First-principles data

With r²SCAN, we obtain for Sc$_4$Ti$_3$O$_{12}$ (space group P1, #1) a C45 of -9.7 GPa, a C46 of -7.0 GPa and a C56 of -4.9 GPa.

Calculations on Sn3SeS3 (space group Cmcm) with r2SCAN+rVV10 yield a C11 of 85.1 GPa, a C12 of 13.8 GPa, a C13 of 22.0 GPa, a C22 of 94.6 GPa, a C23 of 18.1 GPa and a C33 of 121 GPa.

Calculations on AuF$_4$ (space group Fdd2, #43) with r2SCAN and HSE06 yield a C11 of 52.2 GPa, a C12 of 40.6 GPa, a C13 of 12.2 GPa, a C22 of 62.3 GPa, a C23 of 16.3 GPa and a C33 of 36.2 GPa.

Calculations on SiAsS$_3$ (space group C2/m, #12) with r2SCAN+rVV10 yield a C44 of 22.4 GPa, a C55 of 4.7 GPa, a C66 of 5.5 GPa, a C15 of -1.4 GPa, a C25 of 0.1 GPa and a C35 of -4.1 GPa.

With r²SCAN, we obtain for La$_2$RhGa$_{10}$ (space group I4/mmm, #139) a C11 of 129 GPa, a C12 of 58.3 GPa, a C13 of 56.7 GPa, a C33 of 138 GPa and a C66 of 35.1 GPa.

With r²SCAN, we obtain for La$_2$GaAl$_2$Si (space group P$\bar{6}$m2, #187) a C11 of 169 GPa, a C12 of 45.4 GPa, a C13 of 39.3 GPa, a C33 of 107 GPa and a C44 of 62.3 GPa.

With r²SCAN, we obtain for La$_2$HfIr$_4$Si$_3$ (space group P$\bar{4}$m2, #115) a C11 of 252 GPa, a C12 of 131 GPa, a C13 of 126 GPa, a C33 of 234 GPa, a C44 of 67.2 GPa and a C66 of 89.2 GPa.

With r²SCAN, we obtain for LaZrIn$_6$ (space group P4/mmm, #123) a C11 of 103 GPa, a C12 of 48.0 GPa, a C13 of 46.8 GPa, a C33 of 104 GPa, a C44 of 30.7 GPa and a C66 of 27.4 GPa.

With r²SCAN, we obtain for Y$_3$Ni$_3$Al (space group Cmcm, #63) a C11 of 125 GPa, a C12 of 79.2 GPa, a C13 of 91.3 GPa, a C22 of 110 GPa, a C23 of 69.1 GPa and a C33 of 105 GPa.

With r²SCAN, we obtain for ZrTi4Se8 (space group R-3m) a C11 of 117 GPa, a C12 of 16.2 GPa, a C13 of 34.0 GPa, a C33 of 98.4 GPa, a C44 of 44.1 GPa and a C14 of -12.9 GPa.

Calculations on La$_4$PdPt$_2$ (space group C2/m, #12) with r²SCAN yield a C44 of 18.6 GPa, a C55 of 14.2 GPa, a C66 of 13.9 GPa, a C15 of 3.8 GPa, a C25 of -4.1 GPa and a C35 of 1.8 GPa.

With r²SCAN, we obtain for Sc3NiCu2 (space group Cmmm) a C11 of 160 GPa, a C12 of 69.7 GPa, a C13 of 75.0 GPa, a C22 of 166 GPa, a C23 of 74.5 GPa and a C33 of 155 GPa.

Calculations on TiTa5 (space group Cmmm) with r²SCAN yield a C11 of 257 GPa, a C12 of 135 GPa, a C13 of 150 GPa, a C22 of 257 GPa, a C23 of 143 GPa and a C33 of 243 GPa.

With r²SCAN, we obtain for Sc$_2$HfZrN$_4$ (space group P2/m, #10) a C11 of 479 GPa, a C12 of 117 GPa, a C13 of 126 GPa, a C22 of 482 GPa, a C23 of 126 GPa and a C33 of 462 GPa.

Calculations on CaCrB3O7 (space group Cmme) with r2SCAN+U yield a C44 of 127 GPa, a C55 of 115 GPa and a C66 of 90.6 GPa.

With r²SCAN, we obtain for SrCo$_4$As$_{12}$ (space group Im$\bar{3}$, #204) a C11 of 236 GPa, a C12 of 52.4 GPa and a C44 of 69.1 GPa.

With r2SCAN+rVV10, we obtain for Mg$_2$SnSiAs$_4$ (space group I$\bar{4}$, #82) a C11 of 89.6 GPa, a C12 of 45.4 GPa, a C13 of 50.1 GPa, a C33 of 75.8 GPa, a C44 of 40.0 GPa and a C66 of 34.0 GPa.

Calculations on C$_{24}$H$_{26}$N$_2$O$_{14}$Zn$_2$ (space group P$\bar{1}$, #2) with r2SCAN+rVV10 yield a C11 of 27.3 GPa, a C12 of 14.1 GPa, a C13 of 26.8 GPa, a C22 of 51.9 GPa, a C23 of 26.8 GPa and a C33 of 56.1 GPa.

Calculations on Ca$_2$Rh$_3$Ga (space group R$\bar{3}$m, #166) with r²SCAN yield a C11 of 195 GPa, a C12 of 81.9 GPa, a C13 of 77.9 GPa, a C33 of 203 GPa, a C44 of 37.9 GPa and a C14 of 8.9 GPa.

With r2SCAN+rVV10, we obtain for C$_9$H$_8$MnO$_6$ (space group P2$_1$, #4) a C11 of 44.5 GPa, a C12 of 11.9 GPa, a C13 of 16.0 GPa, a C22 of 30.1 GPa, a C23 of 17.0 GPa and a C33 of 28.7 GPa.

Calculations on Sc$_4$C$_2$Sb (space group Cmcm, #63) with r²SCAN yield a C44 of 71.4 GPa, a C55 of 90.7 GPa and a C66 of 85.6 GPa.

Calculations on monoclinic Cu$_2$O(SeO$_3$) with r²SCAN yield a C46 of 2.3 GPa.

With r2SCAN+rVV10, we obtain for Sr$_3$YSe$_4$ (space group Cmmm, #65) a C44 of 25.1 GPa, a C55 of 61.3 GPa and a C66 of 25.7 GPa.

With r2SCAN+rVV10, we obtain for MnTaS$_4$ (space group P2/m, #10) a C44 of 11.9 GPa, a C55 of 10.0 GPa, a C66 of 38.6 GPa, a C15 of -1.6 GPa, a C25 of 2.9 GPa and a C35 of 0.3 GPa.

Calculations on AgCo$_2$Se$_4$ (space group Fd$\bar{3}$m, #227) with r²SCAN yield a C11 of 122 GPa, a C12 of 77.5 GPa and a C44 of 25.2 GPa.

With r²SCAN, we obtain for CrCo$_2$ (space group Cmcm, #63) a C44 of 67.4 GPa, a C55 of 106 GPa and a C66 of 115 GPa.

With r²SCAN, we obtain for Th3Ge2 (space group P4/mbm) a C11 of 149 GPa, a C12 of 46.4 GPa, a C13 of 63.6 GPa, a C33 of 134 GPa, a C44 of 61.4 GPa and a C66 of 34.0 GPa.

With r²SCAN, we obtain for Ni$_2$Ru (space group C2/m, #12) a C44 of 162 GPa, a C55 of 97.4 GPa, a C66 of 159 GPa, a C15 of 29.3 GPa, a C25 of 7.7 GPa and a C35 of -50.7 GPa.

Calculations on Bi4TeS5 (space group C2/m) with r2SCAN+rVV10 yield a C11 of 72.6 GPa, a C12 of 16.8 GPa, a C13 of 15.1 GPa, a C22 of 88.2 GPa, a C23 of 31.6 GPa and a C33 of 40.4 GPa.

Calculations on Pb$_2$VOF$_6$ (space group C2/c, #15) with r2SCAN+U yield a C11 of 64.9 GPa, a C12 of 47.8 GPa, a C13 of 37.7 GPa, a C22 of 84.7 GPa, a C23 of 40.8 GPa and a C33 of 80.8 GPa.

Calculations on KYP$_2$O$_7$ (space group Cmcm, #63) with r²SCAN (remark: elastically unstable) yield a C44 of 24.1 GPa, a C55 of -5.1 GPa and a C66 of 26.9 GPa.

With r²SCAN, we obtain for Ti$_3$WIr$_2$ (space group Cmmm, #65) a C44 of 101 GPa, a C55 of 103 GPa and a C66 of 143 GPa.